Computed values

[r2SCAN] LaMn6GaGe5 (Amm2): shear modulus = 58.5 GPa, modulus of elasticity in tension = 139 GPa, Poisson's ratio = 0.19, mass density = 6.95 g/cm3, inverse volume compressibility = 69.7 GPa, universal elastic anisotropy index = 0.36
[r²SCAN+U] K2NaMnF6 (I4/mmm): shear modulus = 22 GPa, modulus of elasticity in tension = 57 GPa
[r2SCAN] Ti4NbRu5 (P4/mmm): shear modulus = 108 GPa, modulus of elasticity in tension = 282 GPa, Poisson's ratio = 0.30, mass density = 8.94 g/cm3, inverse volume compressibility = 235 GPa, universal elastic anisotropy index = 0.19
[r2SCAN] LaSi5 (Immm): shear modulus = 48.2 GPa, modulus of elasticity in tension = 121 GPa, Poisson's ratio = 0.26, mass density = 4.13 g/cm3, inverse volume compressibility = 78.5 GPa, universal elastic anisotropy index = 0.26
[r2SCAN] UPdGe (Pnma): shear modulus = 45.5 GPa, modulus of elasticity in tension = 119 GPa, Poisson's ratio = 0.31, mass density = 11.5 g/cm3, inverse volume compressibility = 95.8 GPa, universal elastic anisotropy index = 0.45
[r²SCAN+rVV10] osmium tetrabromide (Pbca): shear modulus = 11.0 GPa, modulus of elasticity in tension = 27.3 GPa, Poisson's ratio = 0.24, mass density = 6.13 g/cm3, inverse volume compressibility = 16.7 GPa, universal elastic anisotropy index = 0.60
[r2SCAN] Sc4C3 (I-43d): shear modulus = 70 GPa, modulus of elasticity in tension = 176 GPa
[r²SCAN+rVV10] CaSnSe3 (R-3): shear modulus = 19.2 GPa, modulus of elasticity in tension = 51.5 GPa, Poisson's ratio = 0.34, mass density = 4.81 g/cm3, inverse volume compressibility = 52.7 GPa, universal elastic anisotropy index = 0.73
[r2SCAN] La3MgCu3 (Cmcm): shear modulus = 15 GPa, modulus of elasticity in tension = 41 GPa
[r2SCAN] HfOs (Pm-3m): shear modulus = 131 GPa, modulus of elasticity in tension = 331 GPa, Poisson's ratio = 0.27, mass density = 17.9 g/cm3, inverse volume compressibility = 237 GPa, universal elastic anisotropy index = 0.10
[r2SCAN] Fe5CoGa2 (Pbam): shear modulus = 71 GPa, modulus of elasticity in tension = 185 GPa
[r²SCAN+rVV10] K2SbCl5 (P2_1/c): shear modulus = 8.4 GPa, modulus of elasticity in tension = 21.8 GPa, Poisson's ratio = 0.30, mass density = 2.81 g/cm3, inverse volume compressibility = 18.0 GPa, universal elastic anisotropy index = 0.66
[r2SCAN] TiTaB4 (P6/mmm): shear modulus = 252 GPa, modulus of elasticity in tension = 584 GPa, Poisson's ratio = 0.16, mass density = 8.56 g/cm3, inverse volume compressibility = 285 GPa, universal elastic anisotropy index = 0.16
[r2SCAN] CaMgPt2P2 (P-3m1): shear modulus = 22 GPa, modulus of elasticity in tension = 61 GPa
[r²SCAN+rVV10] Hg4MnGa2Te8 (I-4m2): shear modulus = 15 GPa, modulus of elasticity in tension = 39 GPa
[r2SCAN] HoPdZn (P-62m): shear modulus = 27 GPa, modulus of elasticity in tension = 74 GPa